At the r²SCAN level, perovskite YGaO3 [Pnma] shows a heat capacity per unit mass at 300 K of 0.480 kJ/(kg K). At the r²SCAN level, orthorhombic calcium metatantalate shows a heat capacity per unit mass at 300 K of 0.347 kJ/(kg K). At the r²SCAN level, alpha-silver gallium oxide [R-3m] shows a heat capacity per unit mass at 300 K of 0.383 kJ/(kg K). At the r2SCAN+U level, cubic NiO (nickel oxide) [Fm-3m] shows a heat capacity per unit mass at 300 K of 0.550 kJ/(kg K). According to r²SCAN, Zn4Se3S [P-43m] has a heat capacity per unit mass at 300 K of 0.355 kJ/(kg K). According to r²SCAN, chalcopyrite silver aluminum selenide has a heat capacity per unit mass at 300 K of 0.317 kJ/(kg K). At the r²SCAN level, trigonal LaGeBO5 (lanthanum borogermanate) [P31] shows a heat capacity per unit mass at 300 K of 0.443 kJ/(kg K).